DFT results

* tetragonal Li$_{2}$KSeCl [I4mm, #107]: RS-DDH calculated bandgap energy 4.80 eV